crystal	space group	method	result
Ti6NiGe2	P-62m	r²SCAN	Ti 3d projected DOS at the Fermi level (states/eV per Ti atom) 0.71; Ni 3d projected DOS at the Fermi level (states/eV per Ni atom) 0.31; Ge 4s projected DOS at the Fermi level (states/eV per Ge atom) 0.008; Ge 4p projected DOS at the Fermi level (states/eV per Ge atom) 0.12
Nb5GaSi2	I4/mcm	r²SCAN	Nb 4d projected DOS at the Fermi level (states/eV per Nb atom) 0.87; Ga 4s projected DOS at the Fermi level (states/eV per Ga atom) 0.018; Ga 4p projected DOS at the Fermi level (states/eV per Ga atom) 0.17; Si 3p projected DOS at the Fermi level (states/eV per Si atom) 0.12
Tm2Ni3B6	Cmmm	r²SCAN	Tm 5d projected DOS at the Fermi level (states/eV per Tm atom) 0.42; Ni 3d projected DOS at the Fermi level (states/eV per Ni atom) 0.52; B 2p projected DOS at the Fermi level (states/eV per B atom) 0.17
Ca2Pt9Al16	Immm	r²SCAN	Ca 3d projected DOS at the Fermi level (states/eV per Ca atom) 0.40; Pt 5d projected DOS at the Fermi level (states/eV per Pt atom) 0.17; Al 3p projected DOS at the Fermi level (states/eV per Al atom) 0.28